Simulation summary

## CaF₆Pd in R-3
DFT-r2SCAN results
Vzz(Ca): -0.58 ×10²¹ V/m²
EFG asymmetry (Ca): 0.00
absolute value of the nuclear quadrupole coupling constant of calcium: 0.576 MHz
highest zero-field quadrupole resonance frequency of the Ca nuclei: 0.124 MHz
Vzz(F): 21.7 ×10²¹ V/m²
EFG asymmetry (F): 0.07

## Cl₆CsKRh in P312
DFT-HSE06 results
calculated Eg^dir: 1.59 eV

## NO₃Sr₂Ta in Immm
DFT-r2SCAN results
single-crystal elastic constant C44: 66.8 GPa
single-crystal elastic constant C55: 66.4 GPa
single-crystal elastic constant C66: 85.8 GPa

## orthorhombic GaO₂H(100)/cubic Si(100) interface
r2SCAN+rVV10 results
d_min (film–substrate): 1.68 angstrom
interfacial dipole energy: -0.0548 eV

## CaAl2Si2-type As₂BaMg₂ in P-3m1, Mg 2p core level, reference: magnesium, in space group 194
DFT-r2SCAN results
EB measured from E_VBM: 49.47 eV
ΔBE: -0.03 eV
initial-state contribution to the core-level shift: -0.90 eV
final-state contribution to the core-level shift: 0.87 eV

## sapphire (Al₂O₃), C_Al defect
DFT-HSE06 results
charge-state transition level (0/-) referenced to the VBM: 5.03 eV
charge-state transition level (0/-) under the CBM: 3.08 eV

## AuPdSr₂ in P2₁/m
DFT-r2SCAN results
single-crystal elastic constant C44: 26.0 GPa
single-crystal elastic constant C55: 19.4 GPa
single-crystal elastic constant C66: 26.5 GPa
single-crystal elastic constant C15: 0.3 GPa
single-crystal elastic constant C25: 0.4 GPa
single-crystal elastic constant C35: 1.2 GPa

## cubic SrF₂(111)/monoclinic Gd₃BiO₃(20-1) interface
r2SCAN+rVV10 results
work of separation per unit area: 1.03 J/m2
d_min (film–substrate): 2.27 angstrom
interfacial dipole energy: -3.00 eV

## CuIrZn₃ in C2/m
DFT-r2SCAN results
colour parameter L*: 79
CIELAB a*: 0.00
CIELAB yellow-blue coordinate b*: 4
C*ab: 4

## Sn₃Ti₂ in Cmce
DFT-r2SCAN results
imaginary dielectric function ε2 (interband only) at 3 eV: 17
imaginary dielectric function ε2 (interband only) at 5 eV: 13

## ordered GeSe₀.₂₅S₀.₇₅ in P-1
r2SCAN+rVV10 and r2SCAN results
hole–LO-phonon Fröhlich coupling αh: 0.773
binding energy E_pol of a hole polaron: 26 meV
polaron mass for holes: 1.2 m₀
effective LO phonon energy ħω_LO: 33 meV

## Bi2Sb2S3Te3 in P2/m, sheet, 1 layer
PET-MAD-S 1.6+D3(BJ) (machine-learned potential) results
E_form: -0.2 eV/atom

## orthorhombic PtO₂(100)/tetragonal SnO(001) interface
r2SCAN+rVV10 results
work of separation per unit area: 2.03 J/m2
d_min (film–substrate): 2.00 angstrom
interfacial dipole energy: 3.11 eV

## anti-K2NiF4-type OP₂Sr₄
r2SCAN+rVV10 results
D_calc: 3.90 g/cm³
cohesion energy: 4.34 eV/atom

## ZnSc2F8 in C2/m
DFT-r2SCAN results
high-frequency relative permittivity: 2.48
lattice contribution to the permittivity ε_latt: 6.31
index of refraction: 1.57
optical anisotropy Δn: 0.091
R (below Eg): 0.050
electronic polarisability: 10.5 Å³ per formula unit

## Hf₂N₆Ti₃Zr in P-3m1
BEEF-vdW results
density of states within about 0.4 eV of the Fermi energy: 0.411 states/eV per atom

## As₃Ir in Im-3, electrons
r2SCAN + SOC results
remark: The undoped crystal's own electrons and holes change the coefficient by 10 μV/K or more up to 10¹⁹ per cm³ at 600 K and up to 10¹⁹ at 900 K, and the second set's often at heavier doping and lower temperature too. Those values, of which some even have their sign reversed, hang on the gap, and on giving electrons and holes the same relaxation time. r2SCAN usually makes a gap too narrow. HSE06 gives these bands a gap of 0.78 eV
thermopower S with 1e+18 carriers/cm³ at 600 K: -69 μV K⁻¹
thermopower S with 1e+19 carriers/cm³ at 600 K: -509 μV K⁻¹
thermopower S with 1e+20 carriers/cm³ at 600 K: -332 μV K⁻¹
thermopower S with 1e+21 carriers/cm³ at 600 K: -148 μV K⁻¹

## ordered Mg₀.₈Hg₀.₂S in R3m, Hg_Mg defect, under growth conditions most conducive to the defect, on the 3a site at (0, 0, 0.4)
r2SCAN with HSE06 band edges results
defect formation energy at mid-gap: 0.03 eV

## Ce₂Cs₃LaTe₆ in C2/m
r2SCAN+rVV10 results
E_hull: 0.0 meV per atom
cohesion energy: 4.23 eV/atom
D_calc: 5.17 g/cm³
ΔEf with SOC: -1.699 eV/atom

## Sn₂Ta₅V in P-4m2, Mn_V defect, 1 out of 4
SevenNet-0 (machine-learned potential) results
substitution energy E_sub: 0.3 eV

## F₉Li₂PuRb₃ in P-3m1
DFT-HSE06 results
calculated band gap: 4.0 eV

## Cu₂Sb₂Se₅ in C2/m
r2SCAN+rVV10 results
absolute value of the nuclear quadrupole coupling constant of antimony: 211 MHz
highest zero-field quadrupole resonance frequency of the Sb nuclei: 63.2 MHz

## Br₆CdCsV in C2
r2SCAN+U+rVV10 results
E_hull: 63 meV per atom
D_calc: 3.91 g/cm³

## BeGeNa₂O₄ in P2₁/c
DFT-r2SCAN results
K/μ: 1.75
P-wave velocity VP: 6.52 km/s
shear wave velocity: 3.71 km/s
average acoustic velocity: 4.13 km/s
Debye temperature (ΘD): 546 K
minimum lattice thermal conductivity: 1.5 W/m-K

## Cu2V2Se3S3 in Pm
PBEsol+DMFT results
largest local d moment surviving at long times in the paramagnet: 0.375 Bohr magnetons
largest equal-time local magnetic moment of any d shell: 1.855 Bohr magnetons
quasiparticle mass enhancement 1/Z: 1.238

## B₂BaIrRh in I-4m2
DFT-r2SCAN results
ρλ figure of merit along the worst transport axis: 50.2 ×10⁻¹⁶ Ω m²

## CaLa₂Rh₂ in P4/mbm
DFT-r2SCAN results
Vzz(Ca): 2.90 ×10²¹ V/m²
EFG asymmetry (Ca): 0.00
absolute value of the nuclear quadrupole coupling constant of calcium: 2.86 MHz
highest zero-field quadrupole resonance frequency of the Ca nuclei: 0.612 MHz
Vzz(La): 3.93 ×10²¹ V/m²
EFG asymmetry (La): 0.84

## Se₃Ta₂ in P2₁/m, (010) biaxial strain, ε = -1%
PET-OMat-S (machine-learned potential) results
wavenumber of the lowest-lying optical phonon at the Brillouin zone centre (negative if imaginary): 68.74 cm^-1

## Na₃O₄P in P-43n
DFT-HSE06 results
calculated band gap: 5.7 eV

## Ca₈Mo₁₅O₃₂Sb in C2
r2SCAN+U results
largest atom-resolved magnetic moment: 1.77 Bohr magnetons
magnetic polarization J: 0.05 T
FM stabilisation energy against the most favourable competing order: -72 meV per magnetic atom

## Cs2NaSc3F12 in R-3m
DFT-r2SCAN results
electron effective mass m*: 5.20 m₀

## BrGeSi in P6₃/mmc, temperature: 300, bands: hse06, carriers: electrons, doping: 19
AMSET (r2SCAN's bands fitted to HSE06's, with spin-orbit coupling) results
AMSET thermopower at n = 10¹⁹ cm⁻³ and T = 300 K: -185 μV K⁻¹
AMSET power factor at 300 K and optimal electron doping: 16.3 μW/(cm K²)
peak n-type thermoelectric power factor S²σ at 300 K along the most favorable axis, from AMSET: 24.4 μW/(cm K²)
best-to-worst-axis S²σ ratio at 300 K from AMSET, at the electron concentration that maximizes the best-axis S²σ: 256.9
peak n-type ZT at 300 K with an assumed lattice thermal conductivity: 0.41